DFT results

Q: What does HSE06 give for Ga₃P₂As (I-4m2, No. 119)?
A: The volume of the unit cell (Z = 2) is 253.4 Å³.

Task: estimate the HSE06 result for Sn₂AsS (R-3m, No. 166).
Answer: volume of the unit cell (hexagonal axes, 12 atoms) 285.1 Å³

Task: estimate the r2SCAN result for the lithium magnesium cadmium arsenide Li₂MgCdAs₂ (P-4m2, No. 115).
Answer: volume of the unit cell 120.1 Å³ and number of formula units Z 1

Task: estimate the r2SCAN result for LiAlSe2 (Aem2).
Answer: volume of the unit cell 743.8 Å³ and number of atoms in the cell 32

Task: estimate the HSEsol result for the zinc beryllium platinum sulfide ZnBe₂Pt₂S₅ (I-4m2, No. 119).
Answer: volume of the unit cell 333.8 Å³ and number of atoms in the cell 20

Task: estimate the r2SCAN result for SrAl2S4 (I422).
Answer: volume of the unit cell (Z = 2) 331.1 Å³ and volume per atom 23.65 Å³

Task: estimate the r²SCAN+rVV10 result for TlSbO₃ (P6₃mc, No. 186).
Answer: volume of the unit cell (10 atoms) 181.3 Å³ and volume per atom 18.13 Å³

Task: estimate the LDA result for rock-salt zinc sulphide (Fm-3m, No. 225).
Answer: volume of the unit cell (Z = 4) 124.7 Å³

Q: What does r²SCAN+U+rVV10 give for CaMnAl2O6 (C2/m)?
A: The volume of the unit cell (20 atoms) is 225.4 Å³.

Q: What does r2SCAN give for wurtzite mercury telluride?
A: The volume of the unit cell is 142.4 Å³ and the number of formula units Z is 2.

Q: What does PBEsol give for the Ti-Mo-Ru compound Ti₄MoRu₃ (P4/mmm, No. 123)?
A: The volume of the unit cell is 115.3 Å³ and the number of atoms in the cell is 8.

Task: estimate the PBE result for theta-aluminum oxide.
Answer: volume of the unit cell (Z = 4) 192.8 Å³

Q: What does r2SCAN give for the cobalt platinum palladium silicide CoPtPd₂Si₄ (Pm, No. 6)?
A: The volume of the unit cell (Z = 1) is 112.0 Å³ and the volume per atom is 14.00 Å³.

Q: What does HSE06 give for La3Pd2 (I4/mmm) (remark: doubtful: it relaxed to a cell whose proportions differ from the given one's by over 8%)?
A: The volume of the unit cell is 282.7 Å³ and the number of formula units Z is 2.

Q: What does MACE-MPA-0 (machine-learned potential) give for Ta2NbRe4 (C2/m)?
A: The volume of the unit cell is 225.8 Å³, the number of formula units Z is 2 and the volume per atom is 16.13 Å³.

Task: estimate the LDA result for the W-Pd compound WPd₄ (I4/m, No. 87).
Answer: volume of the unit cell (Z = 2) 141.8 Å³

Q: What does LDA give for CaMgNi4 (F-43m)?
A: The volume of the unit cell is 317.9 Å³ and the number of formula units Z is 4.

Q: What does r²SCAN+U give for the rubidium potassium neptunium chloride RbK₂NpCl₆ (P2₁/c, No. 14)?
A: The volume of the unit cell is 672.0 Å³ and the number of atoms in the cell is 20.

Task: estimate the PET-OMAD-S (machine-learned potential) result for the Pt-Zn-Ga compound Pt₄Zn₃Ga₃ (P2/m, No. 10).
Answer: volume of the unit cell (Z = 1) 159.9 Å³

Task: estimate the MACE-MPA-0 (machine-learned potential) result for Ga₃AlNAs₃ (Pmm2, No. 25).
Answer: volume of the unit cell (Z = 1) 157.7 Å³

Task: estimate the r2SCAN result for the lithium samarium sulfide LiSmS₂ (R-3m, No. 166).
Answer: volume of the unit cell (hexagonal axes, Z = 3) 257.6 Å³

Task: estimate the r2SCAN result for Ag₃O₄ (silver(II,III) oxide) (P2₁/c, No. 14).
Answer: volume of the unit cell 182.8 Å³ and number of formula units Z 2

Q: What does HSE06 give for Cu₂BeGeS₄ (I-42m, No. 121)?
A: The volume of the unit cell is 277.4 Å³ and the number of formula units Z is 2.

Task: estimate the r2SCAN result for Ag2Sn2Si3As6 (I-42m).
Answer: volume of the unit cell 1206 Å³ and number of formula units Z 4